Simulation summary

Nb3Ge2 in P4/mbm by r²SCAN -> mean Bader atomic volume of niobium 16.0 Å³, mean Bader atomic volume of germanium 17.9 Å³
RhZnGa2 in Cmcm by r²SCAN -> mean Bader atomic volume of rhodium 18.0 Å³, mean Bader atomic volume of zinc 13.2 Å³, mean Bader atomic volume of gallium 14.4 Å³
Ba4RhCuZn2 in P-6m2 by r²SCAN+rVV10 -> mean Bader atomic volume of barium 47.0 Å³, mean Bader atomic volume of rhodium 30.8 Å³, mean Bader atomic volume of copper 25.3 Å³, mean Bader atomic volume of zinc 23.7 Å³
Sr2Pd4In5 in Fmmm by r²SCAN -> mean Bader atomic volume of strontium 20.7 Å³, mean Bader atomic volume of palladium 24.8 Å³, mean Bader atomic volume of indium 23.8 Å³
CsCu2TaS4 in Ama2 by r²SCAN+rVV10 -> mean Bader atomic volume of cesium 37.1 Å³, mean Bader atomic volume of copper 13.7 Å³, mean Bader atomic volume of tantalum 13.7 Å³, mean Bader atomic volume of sulfur 29.8 Å³
La4310 in Cmce by r²SCAN+U -> mean Bader atomic volume of lanthanum 17.6 Å³, mean Bader atomic volume of nickel 7.4 Å³, mean Bader atomic volume of oxygen 11.6 Å³
Ca2Mg3Cu4 in C2/m by r²SCAN -> mean Bader atomic volume of calcium 15.3 Å³, mean Bader atomic volume of magnesium 9.1 Å³, mean Bader atomic volume of copper 30.0 Å³
CuSiF6·4H2O in P2_1/c by r²SCAN+U+rVV10 -> mean Bader atomic volume of copper 9.2 Å³, mean Bader atomic volume of hydrogen 1.6 Å³, mean Bader atomic volume of silicon 2.3 Å³, mean Bader atomic volume of oxygen 15.5 Å³, mean Bader atomic volume of fluorine 13.6 Å³
Ca2Y2Au3 in R-3m by r²SCAN -> mean Bader atomic volume of calcium 14.5 Å³, mean Bader atomic volume of yttrium 18.8 Å³, mean Bader atomic volume of gold 38.9 Å³
BaCaVF6 in P-31c by r²SCAN+U -> mean Bader atomic volume of barium 26.6 Å³, mean Bader atomic volume of calcium 11.7 Å³, mean Bader atomic volume of vanadium 10.5 Å³, mean Bader atomic volume of fluorine 17.4 Å³
K2LiCdCl5 in Cmc21 by r²SCAN+rVV10 -> mean Bader atomic volume of potassium 20.5 Å³, mean Bader atomic volume of lithium 3.6 Å³, mean Bader atomic volume of cadmium 16.1 Å³, mean Bader atomic volume of chlorine 32.8 Å³
V6C3N in R3 by r²SCAN -> mean Bader atomic volume of vanadium 9.6 Å³, mean Bader atomic volume of carbon 11.0 Å³, mean Bader atomic volume of nitrogen 9.8 Å³
Sr2Ca2Mn3FeO12 in Pm by r²SCAN+U -> mean Bader atomic volume of strontium 14.4 Å³, mean Bader atomic volume of calcium 11.3 Å³, mean Bader atomic volume of manganese 6.6 Å³, mean Bader atomic volume of iron 6.5 Å³, mean Bader atomic volume of oxygen 11.6 Å³
EuPd3 in Pm-3m by r²SCAN -> mean Bader atomic volume of europium 15.8 Å³, mean Bader atomic volume of palladium 18.6 Å³
La3CoSb in Pm-3m by r²SCAN+rVV10 -> mean Bader atomic volume of lanthanum 25.6 Å³, mean Bader atomic volume of cobalt 18.8 Å³, mean Bader atomic volume of antimony 48.2 Å³
Fe3Co4Ir in P4/mmm by r²SCAN -> mean Bader atomic volume of iron 10.7 Å³, mean Bader atomic volume of cobalt 11.2 Å³, mean Bader atomic volume of iridium 17.8 Å³
C8H15N3O2S in P-1 by r²SCAN+rVV10 -> mean Bader atomic volume of carbon 8.2 Å³, mean Bader atomic volume of hydrogen 5.4 Å³, mean Bader atomic volume of oxygen 16.2 Å³, mean Bader atomic volume of nitrogen 12.8 Å³, mean Bader atomic volume of sulfur 30.6 Å³
V6CrAl2 in P-3m1 by r²SCAN -> mean Bader atomic volume of vanadium 13.1 Å³, mean Bader atomic volume of chromium 14.4 Å³, mean Bader atomic volume of aluminum 14.8 Å³
Ca2Cu3As4 in Ibam by r²SCAN -> mean Bader atomic volume of calcium 13.6 Å³, mean Bader atomic volume of copper 14.3 Å³, mean Bader atomic volume of arsenic 24.7 Å³
NaMnCrF6 in P321 by r²SCAN+U -> mean Bader atomic volume of sodium 8.2 Å³, mean Bader atomic volume of manganese 10.3 Å³, mean Bader atomic volume of chromium 7.5 Å³, mean Bader atomic volume of fluorine 15.0 Å³
Ca4Pd3Sb8 in P-4m2 by r²SCAN+rVV10 -> mean Bader atomic volume of calcium 14.2 Å³, mean Bader atomic volume of palladium 21.2 Å³, mean Bader atomic volume of antimony 32.9 Å³
KP2TeO8 in P-3 by r²SCAN -> mean Bader atomic volume of potassium 21.9 Å³, mean Bader atomic volume of phosphorus 3.0 Å³, mean Bader atomic volume of tellurium 11.0 Å³, mean Bader atomic volume of oxygen 16.4 Å³
K2LaBiS4 in P2/m by r²SCAN+rVV10 -> mean Bader atomic volume of potassium 21.1 Å³, mean Bader atomic volume of lanthanum 21.2 Å³, mean Bader atomic volume of bismuth 22.6 Å³, mean Bader atomic volume of sulfur 33.9 Å³
MnMoN2 in P63/mmc by r²SCAN -> mean Bader atomic volume of manganese 8.7 Å³, mean Bader atomic volume of molybdenum 10.7 Å³, mean Bader atomic volume of nitrogen 10.2 Å³
Cs2TeSe8 in P-1 by r²SCAN+rVV10 -> mean Bader atomic volume of cesium 37.7 Å³, mean Bader atomic volume of tellurium 34.1 Å³, mean Bader atomic volume of selenium 32.9 Å³
Cs3TlMn2I8 in P-3m1 by r²SCAN+U+rVV10 -> mean Bader atomic volume of cesium 44.9 Å³, mean Bader atomic volume of thallium 30.7 Å³, mean Bader atomic volume of manganese 16.3 Å³, mean Bader atomic volume of iodine 58.3 Å³
AgBi3O4Cl2 in Amm2 by r²SCAN -> mean Bader atomic volume of silver 18.9 Å³, mean Bader atomic volume of bismuth 19.6 Å³, mean Bader atomic volume of oxygen 12.8 Å³, mean Bader atomic volume of chlorine 27.7 Å³
PdCuGa6 in C2/m by r²SCAN -> mean Bader atomic volume of palladium 18.2 Å³, mean Bader atomic volume of copper 13.2 Å³, mean Bader atomic volume of gallium 17.2 Å³
SrYAgSn in F-43m by r²SCAN -> mean Bader atomic volume of strontium 19.2 Å³, mean Bader atomic volume of yttrium 19.3 Å³, mean Bader atomic volume of silver 31.7 Å³, mean Bader atomic volume of tin 41.3 Å³
Y2AlSe in Cmcm by r²SCAN -> mean Bader atomic volume of yttrium 17.6 Å³, mean Bader atomic volume of aluminum 30.6 Å³, mean Bader atomic volume of selenium 32.8 Å³
Sc4AgZn3 in R-3m by r²SCAN -> mean Bader atomic volume of scandium 12.3 Å³, mean Bader atomic volume of silver 27.7 Å³, mean Bader atomic volume of zinc 24.7 Å³
K3Au3Bi2 in R-3m by r²SCAN+rVV10 -> mean Bader atomic volume of potassium 22.0 Å³, mean Bader atomic volume of gold 29.1 Å³, mean Bader atomic volume of bismuth 43.5 Å³